Simulation summary

Task: estimate the r²SCAN+rVV10 result for Y2BiAs in P63/mmc.
Answer: unscreened free-carrier plasma energy ħω_p 2.30 eV, minimum unscreened plasma energy over polarizations 1.80 eV, lowest-energy plasmon 15.51 eV, solar absorptance of an opaque sample 61 %, daylight transmittance of a 10 nm film 37 % and hyperbolic spectral bandwidth Δ(ħω) 0.00 eV

Q: What does r2SCAN meta-GGA give for NdPt₂B in P6₂22?
A: The unscreened free-carrier plasma energy ħω_p is 2.24 eV, the minimum unscreened plasma energy over polarizations is 1.98 eV, the lowest-energy plasmon is 11.71 eV, the LSPR quality factor −ε′/ε″ (λ = 633 nm) is 0.05, the solar absorptance of an opaque sample is 47 % and the daylight transmittance of a 10 nm film is 31 %.